crystal & symmetry & method & unit cell volume [Å³] & number of formula units Z & volume per atom [Å³] \\
\hline
Na$_3$Ca$_2$RuO$_6$ & C2/m, monoclinic & r²SCAN & 300.7 & 2 & 12.53 \\